Simulation summary

- monoclinic NaSbO2F2 in No. 14: r2SCAN Sb quadrupolar coupling magnitude 115 MHz, position of the highest-frequency peak in the antimony NQR spectrum 32.0 MHz
- triclinic calcium bismuth vanadium oxide CaBi6V4O20 in No. 2, Bi monovacancy (v_Bi), 2i site at (0.35, 0.13, 0.52), under the growth conditions most favorable for the defect: r²SCAN with HSE06 band edges defect formation energy at mid-gap 1.72 eV
- La2Cu2In in Cmmm: r2SCAN La 5d projected DOS at the Fermi level (states/eV per La atom) 1.07, La 4f projected DOS at the Fermi level (states/eV per La atom) 0.13, Cu 3d projected DOS at the Fermi level (states/eV per Cu atom) 0.068, In 5s projected DOS at the Fermi level (states/eV per In atom) 0.045, In 5p projected DOS at the Fermi level (states/eV per In atom) 0.68
- orthorhombic barium magnesium oxide BaMg3O4 in No. 65: r2SCAN volume 12.3 Å³ per atom
- triclinic ZnCrSF5 in No. 1: r²SCAN+U C24 2.4 GPa, C25 7.8 GPa, C26 -2.2 GPa, C34 14.3 GPa, C35 13.1 GPa, C36 4.2 GPa
- Cu2ZnSiS4 in Pc, +2.4% biaxial strain in the (100) plane: r2SCAN ε_s 9.0
- SrPdSn2 in Cmcm: OFR2 electronic density of states near the Fermi level (within about 0.2 eV) 0.424 states/eV per atom
- Ga7Te10 in R32: r²SCAN+rVV10 average electron effective mass 1.10 mₑ
- trigonal RbGeIO6 in No. 149: r2SCAN Rb 4p electron count per atom (filled states) 6.0, centroid of the occupied Rb 4p PDOS (E_VBM = 0) -7.43 eV, Ge 4s electron count per atom (filled states) 0.6, centroid of the occupied Ge 4s PDOS (E_VBM = 0) -7.28 eV, Ge 4p electron count per atom (filled states) 1.0, centroid of the occupied Ge 4p PDOS (E_VBM = 0) -4.11 eV
- zinc-blende cadmium telluride, Cl incorporated on the Te sublattice (Cl_Te): HSE06 (remark: further charges may be stable) transition level ε(+1/0) measured from the VBM 1.56 eV, transition level ε(+1/0) measured down from the CBM 0.01 eV; vs expt.: CdTe (F-43m): defect level below the conduction band 14.48 meV (for Cl, donor, Te site, photoluminescence); CdTe (zinc blende, F-43m): defect level below the conduction band 0.014 eV (for Cl, donor, Cl on Te site, charge state +)
- C22H18N4O6 in P-1: r²SCAN+rVV10 E_hull 272 meV/atom, cohesive energy 5.15 eV/atom, ρ 1.58 g/cm³
- brookite TiO2 in Pbca, +1.6% uniaxial strain along [001]: PBEsol min. optical phonon freq. at Γ (imag. as negative) 115.8 cm^-1, average high-frequency dielectric constant 7.031, long-wavelength index of refraction (isotropic average) 2.652; vs expt.: unstrained TiO2 (brookite, Pbca): refractive index 2.7; unstrained TiO2 (rutile, P42/mnm): electronic permittivity 7.3 (square of refractive index)
- K3Ge(OH)S3·H2O in P-1, H vacancy, site 2i at 0.36 0.08 0.38: r²SCAN with HSE06 band edges full width at half maximum of the emission band at 300 K for electron capture at charge 0 0.55 eV
- hexagonal calcium manganese germanide CaMnGe3 in No. 194: r2SCAN spectral reflectance R(λ) at 450 nm 53 %, spectral reflectance R(λ) at 550 nm 55 %, spectral reflectance R(λ) at 633 nm 55 %, spectral reflectance R(λ) at 650 nm 55 %
- Ni3Tl2S2 in R-3m: r2SCAN saturation magnetization 0.038 T, DOS spin polarization at E_F -2 %
- hexagonal Sr-Mg-In compound SrMg6In4 in No. 187: r2SCAN plasma energy ħω_p 4.01 eV, v_F,rms 7.14 ×10⁵ m/s, ρ_0λ product 22.8 ×10⁻¹⁶ Ω m², min. plasma freq. 3.82 eV, largest principal value of ω_p 4.37 eV, resistivity–mean free path product along the best axis 19.1 ×10⁻¹⁶ Ω m²